First-principles data

Compound & Space group & System & measured & Method & Remark & Result \\
\hline
NbSn3S7Se & R3m, rhombohedral & - & - & PBEsol & - & density of states within about 0.4 eV of the Fermi level 0.309 states/eV per atom \\
Sc2Ti11Mo8Pt3B24 & Pmmm, orthorhombic & - & - & PBEsol & - & shear modulus 176 GPa; Young's modulus 428 GPa \\
brannerite-type MgV2O6 & C2/m, monoclinic & negative charge carriers (e⁻) & - & r2SCAN with spin–orbit coupling & - & Seebeck coefficient at 600 K (doping 1e+18 per cm³) -853 μV/K; Seebeck coefficient at 600 K (doping 1e+19 per cm³) -655 μV/K; Seebeck coefficient at 600 K (doping 1e+20 per cm³) -457 μV/K; Seebeck coefficient at 600 K (doping 1e+21 per cm³) -261 μV/K \\
Tl3AtF2 & P2_1/m, monoclinic & - & - & r2SCAN+rVV10 & - & electrons per atom (filled shells, Tl 6s) 1.8; band centre from the valence band top (filled shells, Tl 6s) -3.79 eV; electrons per atom (filled shells, Tl 6p) 0.7; band centre from the valence band top (filled shells, Tl 6p) -3.15 eV; electrons per atom (filled shells, At 6p) 5.1; band centre from the valence band top (filled shells, At 6p) -1.26 eV \\
ordered PtIn0.2Al0.8 & P4/mmm, tetragonal & - & - & PET-OMAD-S (machine-learned potential) & doubtful: the cell is unstable against strain in DFT & bulk modulus 162 GPa \\
Ba3Hf2O7 & I4/mmm, tetragonal & - & - & SCAN & - & volume 15.7 Å³ per atom \\
MnAs2S4 & C2/m, monoclinic & - & - & r2SCAN+rVV10 & - & electrons per atom (filled shells, Mn 3d) 5.3; band centre from the valence band top (filled shells, Mn 3d) -2.73 eV; electrons per atom (filled shells, As 4s) 1.9; band centre from the valence band top (filled shells, As 4s) -10.63 eV; electrons per atom (filled shells, As 4p) 2.6; electrons per atom (filled shells, S 3p) 4.6 \\
Fm-3m VH2(111) on I4/mmm TiAl3(001) & - & - & - & r2SCAN+rVV10 & - & work of separation 2.98 J/m²; shortest distance across 1.84 Å; contact potential 0.17 eV \\
Nb2CAs MAX phase & P6_3/mmc, hexagonal & - & - & PBEsol, at 300 K with vibrations, on the crystal relaxed again in that & - & volume 14.1 Å³ per atom \\
Cu2Sb-type MnAlGe & P4/nmm & Ga substituting for Al, 1 in 8 & - & PBEsol & - & substitution energy 0.23 eV \\
Y4CuSe2S & P2/m, monoclinic & - & - & r2SCAN & - & electrons per atom (filled shells, S 3p) 4.7; band centre from the Fermi level (filled shells, S 3p) -5.09 eV \\
InSn5 & Cmmm, orthorhombic & - & - & r2SCAN & - & states at Fermi level with spin-orbit coupling 0.54 per eV per atom \\
CaYPd6 & P4/mmm, tetragonal & - & - & r2SCAN & - & energy of formation -0.70 eV per atom \\
β-Sr2SiO4 & P2_1/c, monoclinic & at T = 300 K & - & r2SCAN & - & median free path (heat carriers) 15 nm; median speed (heat carriers) 2.8 km/s; median lifetime (heat carriers) 4.9 ps \\
F-43m BP (110)/P4_2/mnm MgTa2O6 (100) & - & - & - & r2SCAN+rVV10 & - & work of separation 2.62 J/m²; shortest distance across 1.49 Å; interface dipole 0.80 eV \\
4H-SiC & - & pair made of a Sc atom occupying a Si lattice site and a C self-interstitial & - & r2SCAN & - & transition level above valence band (+1/0) 1.21 eV; transition level above valence band (0/-1) 1.69 eV; transition level above valence band (-1/-2) 2.29 eV \\
Cr2Mn & Cmcm, orthorhombic & (010) biaxial strain, ε = +0.8% & - & MEAM (force field) & - & lowest optical phonon at the zone centre (negative if imaginary) 101.8 cm⁻¹ \\
Sr2EuPtO6 & P2_1/c, monoclinic & - & - & r2SCAN & - & states at the Fermi level per eV per atom of its element (Sr 4d) 0.059; states at the Fermi level per eV per atom of its element (Eu 5d) 0.033; states at the Fermi level per eV per atom of its element (Eu 4f) 1.05; states at the Fermi level per eV per atom of its element (Pt 5d) 1.37; states at the Fermi level per eV per atom of its element (O 2p) 0.38 \\
Sr2BiCoO6 & I4/m & - & - & r2SCAN+U & - & hole mass (in the ab plane) 0.66 m_e \\
In2AlN3 & P-3m1, trigonal & - & - & r2SCAN & without LO-TO splitting & top optical phonon 632 cm⁻¹ \\
KCl & - & O atom occupying a Cl lattice site, 25% O doping & undoped KCl (rock-salt, Fm-3m): band gap = 8.5 eV (approximate) & TASK & - & theoretical widest gap near the Fermi level 6.231 eV; theoretical gap between filled and empty levels 0.000 eV \\
InAlAsSb & Pmm2 & -2.4% biaxial strain in the (100) plane & - & GW (G0W0 from HSE06) & - & theoretical smallest direct gap 1.266 eV \\
Sc3Zr2N4 & R-3m, rhombohedral & - & - & r2SCAN & - & reflectance (450 nm) 35 %; reflectance (550 nm) 62 %; reflectance (633 nm) 63 %; reflectance (650 nm) 63 % \\
Si0.375Ge0.625/Ge heterojunction on Si0.25Ge0.75(001) & - & - & - & HSE06 with spin–orbit coupling & - & electron barrier from the first layer into the second 0.172 eV; hole barrier from the first layer into the second -0.337 eV; theoretical first layer's gap 0.869 eV; theoretical second layer's gap 0.704 eV \\
TbY3O6 & Ia-3, cubic & temperature: 300 & - & HSE06 & - & lattice thermal conductivity along c at 300 K by the Boltzmann equation in HSE06 10.28 W/(m K) \\
NaCa2PuO6 & P2_1/c, monoclinic & - & - & r2SCAN+U & - & site moments (Pu) 1.23 μB \\
Ba3CaBi2O9 & Immm, orthorhombic & - & - & r2SCAN shifted to the HSE06 gap & - & theoretical onset above band gap 0.55 eV; onset of direct absorption at 10 per μm 2.98 eV; direct absorption at 589 nm 0.048 per μm; efficiency of an ideal solar cell 0.5 μm thick by direct absorption 11.1 % \\
amorphous Ge39Sn8Te53 & - & - & - & r2SCAN+rVV10 & a learned potential made the glass & harmonic heat capacity (500 K) 0.234 J/(g K); harmonic heat capacity (600 K) 0.235 J/(g K) \\
Cu6NbO8 & F222, orthorhombic & - & - & r2SCAN+U & - & mean Bader basin volume (Cu) 14.0 Å³; mean Bader basin volume (Nb) 9.0 Å³; mean Bader basin volume (O) 11.6 Å³ \\
zeta-V2O5 & - & - & - & r2SCAN with spin–orbit coupling & The holes are so heavy that they may hop rather than move in bands, which the calculation assumes & undoped conductivity over relaxation time (best conducting, 900 K) 0.00049 ×10¹⁸ per Ω m s; undoped conductivity over relaxation time (second, 900 K) 3.6e-05 ×10¹⁸ per Ω m s; undoped conductivity over relaxation time (third, 900 K) 2.5e-06 ×10¹⁸ per Ω m s \\
Ca5(BO3)3F & Cm, monoclinic & Be atom occupying a B lattice site, 4b position, fractional coordinates 0.42, 0.3, 0.05 & - & HSE06 & - & transition level above valence band (0/-1) 1.24 eV; transition level below conduction band (0/-1) 4.80 eV \\
CdHfSiO5 & C2/c & - & - & r2SCAN shifted to the HSE06 gap & - & onset of direct absorption at 1 per μm 4.89 eV; theoretical onset above band gap 0.26 eV; onset of direct absorption at 10 per μm 6.15 eV; direct absorption at 589 nm 0.00 per μm; efficiency of an ideal solar cell 0.5 μm thick by direct absorption 0.0 % \\